Computed values

r²SCAN+rVV10 with HSE06 band edges gives an I4/mmm Gd2BiO2(001)/I4/mmm Sr2ZnN2(001) Schottky contact (remark: this method failed a lab check: a barrier's change between two metals on one substrate; 4f levels left out) a Schottky barrier to the conduction band of 0.441 eV and a Schottky barrier to the valence band of 1.18 eV. r²SCAN with HSE06 band edges gives S on P's site in CaGa2P2 (P63/mmc) (in the growth that favours it most) a formation energy (charge +1, Fermi level at VBM) of 1.69 eV, a formation energy (charge 0, Fermi level at VBM) of 2.26 eV and a formation energy (charge -1, Fermi level at VBM) of 2.98 eV. r²SCAN gives Sr8Pt2Au (C2/m) a density of states at the Fermi level of 0.63 per eV per atom. r²SCAN predicts that InNb2Rh2 (P4/mbm) has an interband part of Im ε(ω) at a photon energy of 0.5 eV of 48, an interband part of Im ε(ω) at a photon energy of 0.75 eV of 35, an interband part of Im ε(ω) at a photon energy of 1 eV of 35, an interband part of Im ε(ω) at a photon energy of 1.25 eV of 40, an interband part of Im ε(ω) at a photon energy of 1.5 eV of 36 and an interband part of Im ε(ω) at a photon energy of 2 eV of 29. optB86b-vdW gives Ba3Li2Zn (P4/mmm) a density of states within about 0.2 eV of the Fermi energy of 1.165 states/eV per atom. r²SCAN+rVV10 predicts that P4/mmm MnPd(110) on a Pnma CuSbS2(001) substrate has a closest atomic contact across the interface of 2.37 Å and an interface dipole of -0.41 eV. r²SCAN+rVV10 predicts that Ca4NSbSe (Cmcm) has a B/G ratio of 1.45, a longitudinal wave speed c_L of 5.38 km s⁻¹, a shear wave velocity of 3.23 km s⁻¹, a Debye-averaged speed of sound of 3.57 km s⁻¹, a Debye temperature of 366 K and a lower limit of lattice thermal conductivity of 0.78 W m-1 K-1. HSEsol gives the (010) surface of AgHgIS (P212121) (film 11.3 angstroms in thickness) a surface IP of 6.57 eV. HSE06+SOC predicts that mobile electrons in InLaSe2 (Amm2) has a (S²σ/τ)_max at T = 300 K of 9.7 ×10¹⁰ W/(m K² s), a (S²σ/τ)_max at T = 600 K of 21 ×10¹⁰ W/(m K² s) and a (S²σ/τ)_max at T = 900 K of 38 ×10¹⁰ W/(m K² s). HSE06 gives HfZr2TiN4 (Pmm2) (remark: doubtful: it includes the strain energy of another functional's geometry) a ΔE vs. Pmmm order of -8.353 meV atom⁻¹. PBEsol predicts that Fe2Ni9Sn (P4/mmm) has a bulk modulus K of 208 GPa. r²SCAN gives Ca2Ir3P4Rh (P-4m2) an interband part of Im ε(ω) at a photon energy of 3 eV of 9.3 and an interband part of Im ε(ω) at a photon energy of 5 eV of 7.1. r²SCAN gives Ag4Ba2Ga3Ge (P-4m2) a density of states at the Fermi level of 0.59 per eV per atom. r²SCAN+U gives As2Ba2CuO8 (C2/m) a volumetric mass density of 4.56 g/cm^3 and a ΔE vs. competing phases of 3 meV atom⁻¹. r²SCAN predicts that BaPdSr4 (C2/m) has a Ba 5p PDOS per atom integrated over occupied states of 6.0, a normalized first moment of the occupied Ba 5p projected density of states about E_F of -14.70 eV, a Pd 4d PDOS per atom integrated over occupied states of 9.7 and a normalized first moment of the occupied Pd 4d projected density of states about E_F of -2.77 eV. r²SCAN gives a-WY (atomic ratio W:Y = 53:47) (remark: a learned potential made the glass; the alloy has partly unmixed; this method failed its lab check) a total thermal conductivity κ_tot at 100 K of 1.58 W m-1 K-1, a total thermal conductivity κ_tot at 150 K of 2.22 W m-1 K-1, a total thermal conductivity κ_tot at 200 K of 2.85 W m-1 K-1, a total thermal conductivity κ_tot at 250 K of 3.48 W m-1 K-1, a total thermal conductivity κ_tot at 400 K of 5.38 W m-1 K-1 and a total thermal conductivity κ_tot at 500 K of 6.66 W m-1 K-1.